Simulation summary

[r2SCAN+rVV10] TeO3 [P-31c, No. 163]: cell volume V (Z = 4) = 176.2 Å³
[r²SCAN] Pb6S5Te [C2/m]: unit cell volume = 672.2 Å³, number of atoms in the cell = 24, volume per atom = 28.01 Å³
[PBEsol] HfTiCO [R3m]: unit-cell volume (hexagonal axes) = 131.0 Å³, number of atoms in the cell = 12
[PET-OMAD-S (machine-learned potential)] BaCu2As2 [I4/mmm]: conventional cell volume (10 atoms) = 198.7 Å³
[rVV10] BiSb3SeTe5 [Pm]: unit cell volume = 337.0 Å³, number of atoms in the cell = 10
[PBEsol+D3(BJ)] BaGa2H2 [P-3m1]: unit cell volume (Z = 1) = 79.44 Å³
[LDA] Ni: unit cell volume (4 atoms) = 40.14 Å³
[PBE] Ru-Co-Al compound RuCoAl4 [I4/mmm, No. 139]: cell volume = 193.0 Å³, number of formula units Z = 2
[r²SCAN] Pd2AgSi [P4/mmm]: unit cell volume = 59.36 Å³, number of atoms in the cell = 4
[MACE-MPA-0 (machine-learned potential)] beryllium cadmium oxide BeCd2O3 [Imm2, No. 44]: unit cell volume (12 atoms) = 153.8 Å³
[r2SCAN+rVV10] Na3MgIn3I8 [R-3m]: unit-cell volume (hexagonal axes, Z = 3) = 1723 Å³
[PBEsol+U] Sr2ZrTiO6 [Fm-3m]: cell volume V = 516.5 Å³, number of formula units Z = 4
[HSE06] NbPt2 [Fd-3m]: cell volume = 391.4 Å³, number of atoms in the cell = 24, volume per atom = 16.31 Å³
[EAM (force field)] Mo-Ni compound Mo2Ni [I4/mcm, No. 140]: unit cell volume (Z = 4) = 170.3 Å³
[r²SCAN] SnPbGe2Si2 [P-1, No. 2]: unit cell volume = 314.6 Å³, number of atoms in the cell = 12
[LDA] collapsed tetragonal CaFe2As2: unit cell volume = 152.3 Å³, number of atoms in the cell = 10